crystal & space group & case & functional & remark & result \\
\hline
In₂Al₄P₃Sb₃ & P3m1 & -3% (0001) biaxial strain & DFT-r2SCAN & - & average volume per atom 25 Å³ per atom \\
Y₅Ge₃C(101̄0) surface & P6₃/mcm & terminated by Ge over Y & DFT-r2SCAN & - & out-of-plane displacement of outer germanium atoms (positive away from the slab centre) -0.15 Å \\
Ca₃SiO₄Cl₂ & P2₁/c & - & DFT-r2SCAN & - & C11 82.7 GPa; C12 16.6 GPa; C13 37.0 GPa; C22 68.2 GPa; C23 18.6 GPa; C33 129 GPa \\
Ba₄Fe₂PtO₁₀ & Cmce & - & r2SCAN+U & - & E_f -2.2 eV atom⁻¹ \\
In₅AsSb₄ & Cm & neutral indium vacancy (site 2 of 5), 30-atom cell, chemical potentials of the pure elements & DFT-HSE06 & doubtful: it includes the strain energy of another functional's geometry & energy of formation 3.3 eV \\
calcium difluoride & Fm3̄m & defect pair of the fluorine vacancy and oxygen substituting for fluorine & DFT-HSE06 & - & complex binding energy (positive if bound) for EF at midgap 0.66 eV; complex binding energy (positive if bound) for EF at the CBM -0.59 eV; complex binding energy (positive if bound) for neutral defects 4.13 eV \\
Pm-3m ScAl3(100) on P-4m2 InGaSb2(001) [zincblende (100)] & - & - & r2SCAN+rVV10 with HSE06 band edges & this method failed a lab check: a barrier's change between two metals on one substrate & Ec − EF at the interface -0.06 eV; EF − Ev at the interface 0.17 eV \\
Ce3AgSiS7 & P63 & at 300 K & DFT-r2SCAN & - & median phonon group velocity (heat-carrying modes, minimum-κ direction) 1.7 km s⁻¹; median τph (heat carriers, lowest-κ direction) 15 ps \\